Simulation summary

Crystal & Symmetry & Case & Functional & Remark & Defect formation energy [eV] \\
\hline
Ge7C & #44 & neutral Cu in an interstitial position, 32-atom cell, C-rich growth conditions & HSE06 & doubtful: it includes the strain energy of another functional's geometry & 0.93 \\
Ni2PbPtO6 (nickel lead platinum oxide) & #146 & neutral Li in an interstitial position, 40-atom cell, chemical potentials of the pure elements & HSE06 & doubtful: it includes the strain energy of another functional's geometry & -1.12 \\
CoSc7Br12 (cobalt scandium bromide) & #148 & neutral vacant Br site, 18f position, fractional coordinates 0.02, 0.59, 0.66, bromine-rich environment & r2SCAN+rVV10 & - & 3.73 \\
MgLaCuGa intermetallic & #216 & neutral antisite La on the Mg sublattice, 32-atom cell, chemical potentials of the pure elements & optPBE-vdW & doubtful: it includes the strain energy of another functional's geometry & 0.82 \\
IrB3 (iridium boride) & #187 & neutral vacant Ir site, 72-atom cell, Ir-rich growth conditions & r²SCAN & doubtful & 0.04 \\
HfNbC2 (hafnium niobium carbide) & #166 & neutral vacant C site, carbon-rich environment & r²SCAN & - & 0.84 \\
Zr3AlN (zirconium aluminum nitride) & #63 & neutral vacant Zr site, 8f position, fractional coordinates 0, 0.37, 0.04, zirconium-rich environment & r²SCAN & - & 3.71 \\
NbWAl6 intermetallic & #12 & neutral vacant Al site (next to 8 Al, 3 Nb and 1 W), 24-atom cell, chemical potentials of the pure elements & rSCAN & doubtful: it includes the strain energy of another functional's geometry & 1.43 \\
Ag3Al4 & R3 & neutral Al-on-Ag antisite, 28-atom cell, Al-rich & vdW-DF2 & doubtful: it includes the strain energy of another functional's geometry & 0.06 \\
orthorhombic perovskite lanthanum indium oxide & - & neutral vacant O site, oxygen-rich environment & r²SCAN & - & 4.96 \\
niobium(II) oxide & #221 & neutral vacant Nb site, niobium-rich environment & r²SCAN & - & 1.58 \\
KSbO3-type La3Ir3O11 & - & neutral vacant La site, 4b site (0, 0, 0), under La-rich conditions & r²SCAN & - & 10.57 \\
Mg15ZnO16 (magnesium zinc oxide) & #123 & neutral vacant Mg site, 1b site (0, 0, 0.5), under Mg-rich conditions & r²SCAN & - & 8.26 \\
Sr4AlTaO8 (strontium aluminum tantalum oxide) & #65 & neutral vacant Ta site, tantalum-rich environment & r²SCAN & - & 16.27 \\
AgIn intermetallic & #191 & neutral antisite Ag on the In sublattice (site 1 of 2), 36-atom cell, In-rich growth conditions & PBEsol & - & 0.47 \\
GaAl3B2P6 & #5 & neutral vacant Al site (site 1 of 3), 36-atom cell, chemical potentials of the pure elements & HSE06 & doubtful: it includes the strain energy of another functional's geometry & 4.13 \\
Sr2Ti7O16 (strontium titanium oxide) & #148 & neutral vacant O site, O-rich growth conditions, 6c site at fractional coordinates (0, 0, 0.43) & r²SCAN & - & 3.39 \\
rhombohedral perovskite lanthanum aluminium oxide & - & neutral vacant La site, lanthanum-rich environment & r²SCAN & - & 13.49 \\
HgTl2F2 (mercury thallium fluoride) & #139 & neutral Tl interstitial, 25-atom cell, chemical potentials of the pure elements & HSE06 & doubtful: it includes the strain energy of another functional's geometry & 1.60 \\
Y3ScO6 (yttrium scandium oxide) & #206 & neutral vacant Y site, yttrium-rich environment & r²SCAN & - & 13.61 \\
Ga6Al2P3As5 & #6 & neutral antisite Ga on the Al sublattice (site 1 of 2), 32-atom cell, chemical potentials of the pure elements & SCAN+rVV10 & doubtful: it includes the strain energy of another functional's geometry & 0.46 \\
tetragonal iron hemiboride & #140 & neutral vacant B site, boron-rich environment & r²SCAN & - & 1.65 \\
filled beta-Mn-type Mo3Ni2N & - & neutral H in an interstitial position, 24-atom cell, chemical potentials of the pure elements & PBEsol & - & 0.04 \\
In2Ga5As5Sb2 & #8 & neutral vacant Ga site (site 5 of 5), 42-atom cell, chemical potentials of the pure elements & MACE-MPA-0+D3(BJ) (machine-learned potential) & - & 1.02 \\